Simulation summary

## PdPtAu2 (P4/mmm)
HSE results
theoretical band-gap energy: 0.00 eV